{"formula": "PrY3Zn2", "sg": "P21/m", "xc": "r2SCAN", "remark": "4f moments left out", "magnetic moment [μB per formula unit]": 0.00}
{"formula": "orthorhombic K2SrWO5", "sg": "#42", "xc": "r2SCAN", "magnetic moment [μB per formula unit]": 0.00}
{"formula": "CaRhO3", "sg": "Cmcm", "xc": "LAK", "magnetic moment [μB per formula unit]": 1.00}
{"formula": "orthorhombic SrMgH4", "sg": "#36", "xc": "r2SCAN", "magnetic moment [μB per formula unit]": 0.00}
{"formula": "trigonal BaMo2O6", "sg": "#162", "xc": "PBEsol", "remark": "another spin order may be lower", "magnetic moment [μB per formula unit]": 1.89}
{"formula": "Ba3MnO5", "sg": "I4/mcm", "xc": "r²SCAN+U", "magnetic moment [μB per formula unit]": 0.00}
{"formula": "orthorhombic Tl3OI", "sg": "#62", "xc": "r²SCAN+rVV10", "magnetic moment [μB per formula unit]": 0.00}
{"formula": "cubic V6NiGe", "sg": "#200", "xc": "LDA", "magnetic moment [μB per formula unit]": 0.00}
{"formula": "monoclinic Y3Co2Ge4", "sg": "#12", "xc": "r2SCAN", "magnetic moment [μB per formula unit]": 0.00}
{"formula": "CsCrP2Se7", "sg": "C2", "xc": "SCAN", "remark": "other calculations of this phase find no net moment", "magnetic moment [μB per formula unit]": 3.00}
{"formula": "orthorhombic BaPt2O3", "sg": "#65", "xc": "r²SCAN+rVV10", "magnetic moment [μB per formula unit]": 0.00}
{"formula": "monoclinic Co7Ge4", "sg": "#8", "xc": "r2SCAN", "magnetic moment [μB per formula unit]": 0.00}